At the r2SCAN+rVV10 level, SrScO2F [Cmcm] shows a magnetic moment of 0.00 μB per formula unit.
According to DFT (r2SCAN), Mg2TeO5 [C2/c] has a magnetic moment of 0.00 μB per formula unit.
At the PBE+U level, NaCr2NbO6 [R3] (remark: another spin order may be lower) shows a magnetic moment of 6.0 μB per formula unit.
According to DFT (PBE), LaBr [Pm-3m] has a magnetic moment of 0.00 μB per formula unit.
According to DFT (r2SCAN), Au4InGa3O8 [P6_3/mmc] has a magnetic moment of 0.00 μB per formula unit.
According to DFT (r2SCAN), CaCN2 [R-3m] has a magnetic moment of 0.00 μB per formula unit.
According to r2SCAN+rVV10, CsPt3Ga4 [R-3m] has a magnetic moment of 0.00 μB per formula unit.
At the MVS level, MnAu5 [Cmmm] (remark: other calculations of this phase find no net moment) shows a magnetic moment of 4.55 μB per formula unit.
At the DFT (r2SCAN) level, CsNaCaSiO4 [I-4] shows a magnetic moment of 0.00 μB per formula unit.
At the LAK level, AlV2O4 [Fd-3m] (remark: other calculations of this phase find no net moment) shows a magnetic moment of 5.00 μB per formula unit.
At the LAK level, LaMn2In2B [P4/mmm] (remark: another spin order may be lower) shows a magnetic moment of 5.62 μB per formula unit.
According to DFT (LDA), FeCo3 [P4/mmm] has a magnetic moment of 7.10 μB per formula unit.
At the DFT (r2SCAN) level, gamma-MgH2 shows a magnetic moment of 0.00 μB per formula unit.
At the DFT (r2SCAN) level, Ti4Au4C3 [P-3m1] shows a magnetic moment of 0.00 μB per formula unit.
According to DFT (r2SCAN), D024 TiPd3 [P6_3/mmc] has a magnetic moment of 0.00 μB per formula unit.
At the DFT (r2SCAN) level, Co6PtNi5 [Immm] shows a magnetic moment of 15.20 μB per formula unit.
According to DFT (r2SCAN), TaFeIrAl [F-43m] (remark: other calculations of this phase find no net moment) has a magnetic moment of 1.00 μB per formula unit.
At the r2SCAN+rVV10 level, MnHg2S3 [I-4m2] shows a magnetic moment of 0.00 μB per formula unit.
At the DFT (r2SCAN) level, V4ZnAl [P4/mmm] shows a magnetic moment of 0.00 μB per formula unit.
At the DFT (PBEsol) level, KNb3O6F3 [C2] shows a magnetic moment of 0.00 μB per formula unit.
At the DFT (r2SCAN) level, CoNi14Zn [Amm2] shows a magnetic moment of 11.43 μB per formula unit.
According to DFT (r2SCAN), CaSmAlO4 [I4mm] (remark: 4f moments left out) has a magnetic moment of 0.00 μB per formula unit.
At the DFT (r2SCAN) level, Dy2Fe14Al3 [R3m] (remark: 4f moments left out) shows a magnetic moment of 34.37 μB per formula unit.
According to r2SCAN+rVV10, TlUSeS2 [Pmmn] has a magnetic moment of 1.0 μB per formula unit.
At the DFT (r2SCAN) level, Cd2Sb2O7 [P2_1] shows a magnetic moment of 0.00 μB per formula unit.
According to DFT (PBEsol), Fe6ZnInN2 [Fm-3m] has a magnetic moment of 9.59 μB per formula unit.
At the DFT (PBEsol) level, Co5Al3 [Cmmm] shows a magnetic moment of 3.71 μB per formula unit.
At the rev-vdW-DF2 level, L12 Ni3Fe shows a magnetic moment of 4.66 μB per formula unit.
At the r2SCAN+rVV10 level, TcHg7GeAs6P6 [R3] (remark: the magnetic order is undecided) shows a magnetic moment of 2.84 μB per formula unit.
At the DFT (r2SCAN) level, Be2AsP [P2_12_12_1] shows a magnetic moment of 0.00 μB per formula unit.
According to r2SCAN+U, Cu3PdO3 [C2/c] has a magnetic moment of 0.00 μB per formula unit.
At the r2SCAN+rVV10 level, orthorhombic BaCl2 shows a magnetic moment of 0.00 μB per formula unit.